Simulation summary

According to r2SCAN+rVV10, InSbSeS2 (P2_1/m) has a hole density of states mass of 1.8 m_e, an effective density of valence states at 300 K of 5.8e+19 per cm³ and a distance to the next valence band of 0.00 eV.